- Bi1 Cs2 O6 Re1 (space group C2/c, no. 15): DFT (r2SCAN) E_form -1.77 eV per atom